- trigonal PdNi(11-20) surface (#156), thickness t = 4.0 Å: PBEsol+DMFT electronic heat capacity coefficient γ 48.74 mJ/(mol K²)
- Ni3GeS4 (Pc): PBEsol+DMFT electronic heat capacity coefficient γ 20.248 mJ/(mol K²)
- tetragonal Ag2CuInS4 (#121), +1.6% biaxial strain parallel to (001): PBEsol+DMFT electronic heat capacity coefficient γ 17.512 mJ/(mol K²)
- Co4Al3Ge (Pmmm), -3% uniaxial strain along [001], other dimensions held: PBEsol+DMFT electronic heat capacity coefficient γ 22.560 mJ/(mol K²)
- orthorhombic Nb2VAu (#40): PBEsol+DMFT electronic heat capacity coefficient γ 31.876 mJ/(mol K²)
- tetragonal ScZrCoZn (#99): PBEsol+DMFT electronic heat capacity coefficient γ 14.552 mJ/(mol K²)
- orthorhombic La2CoRhSi6 (#38): PBEsol+DMFT electronic heat capacity coefficient γ 8.17 mJ/(mol K²)
- orthorhombic Co2PtNi (#38), -1.5% biaxial strain parallel to (100): PBEsol+DMFT electronic heat capacity coefficient γ 73.32 mJ/(mol K²)
- cubic TaNbMoRh (#216): PBEsol+DMFT electronic heat capacity coefficient γ 10.508 mJ/(mol K²)
- Co4Ga3Ge (P4/mmm), +1% uniaxial strain along [110]: PBEsol+DMFT electronic heat capacity coefficient γ 32.192 mJ/(mol K²)
- monoclinic IrNi5 (#12): PBEsol+DMFT electronic heat capacity coefficient γ 43.374 mJ/(mol K²)
- L12 Ni3Co: PBEsol+DMFT electronic heat capacity coefficient γ 112.40 mJ/(mol K²)